Calculated properties

| Formula | Symmetry | Functional | Result |
|---|---|---|---|
| Ga₂Ag₂SeS₃ | No. 5 | r²SCAN with spin–orbit coupling | largest principal value of the undoped σ/τ tensor at 900 K 0.0016 ×10¹⁸ per Ω m s; electrical conductivity divided by relaxation time (undoped, second-best conducting axis, 900 K) 0.0014 ×10¹⁸ per Ω m s; smallest eigenvalue of the σ/τ tensor at zero doping and 900 K 0.0014 ×10¹⁸ per Ω m s |
| PtIrCo | No. 107 | DFT-r2SCAN | plasma frequency 6.07 eV; rms Fermi velocity ⟨v_F²⟩^(1/2) 4.10 ×10⁵ m/s; interconnect figure of merit ρλ 6.29 ×10⁻¹⁶ Ω m²; lowest plasma frequency ωp 3.54 eV; largest intraband plasma frequency 7.00 eV; figure of merit ρλ along the optimal transport axis 4.81 ×10⁻¹⁶ Ω m² |